| Formula | Space group | Functional | Result |
|---|---|---|---|
| hcp metallic lithium | P6₃/mmc | GGA-PBE | cell volume V 40.29 Å³; number of atoms in the cell 2 |
| MgCuO₂ | P4mm | PBE+D3(BJ) | cell volume V 40.09 Å³; number of formula units Z 1; volume per atom 10.02 Å³ |
| HfSnGeSiO₈ | C2 | MACE-MPA-0 (machine-learned potential) | cell volume V (48 atoms) 927.5 Å³ |
| ZnCdSn₃O₈ | Cm | AM05 | cell volume V (26 atoms) 342.3 Å³ |
| Hf2CAl | R3m | vdW-DF3-opt1 | cell volume V (hexagonal axes) 196.3 Å³; number of formula units Z 3 |
| Y₂MgGeO₆ | R3 | r²SCAN | cell volume V (hexagonal axes, Z = 3) 330.9 Å³ |
| Fr₂Cs₂CuBr₃ | Cmmm | GGA-PBEsol | cell volume V 763.2 Å³; number of formula units Z 2; volume per atom 47.70 Å³ |
| La₄As₃S | Cmmm | r2SCAN+rVV10 | cell volume V (16 atoms) 454.2 Å³ |
| Na4Be4As3P | I4mm | r2SCAN-L | cell volume V 401.2 Å³; number of formula units Z 2 |
| hexagonal K3Bi | P63/mmc | DFT-LDA | cell volume V 328.3 Å³; number of atoms in the cell 8 |
| InSbSe₂Te | R3m | DFT-LDA | cell volume V (hexagonal axes, 15 atoms) 399.4 Å³; volume per atom 26.62 Å³ |
| Ca₃Mn₂(CN₂)₅ | C2/m | r2SCAN+rVV10 | cell volume V (40 atoms) 518.0 Å³; volume per atom 12.95 Å³ |
| TaNbO₄ | P2₁/c | SevenNet-0 (machine-learned potential) | cell volume V 145.8 Å³; number of atoms in the cell 12 |
| PdAuGaSb | P3m1 | GGA-PBE | cell volume V (4 atoms) 81.86 Å³ |
| Ta₂MoS₆ | Cm | optB86b-vdW | cell volume V 337.0 Å³; number of atoms in the cell 18 |
| BaSrCa₂Au₄Ag₄ | C2/m | PET-OMat-S (machine-learned potential) | cell volume V 620.3 Å³; number of atoms in the cell 24 |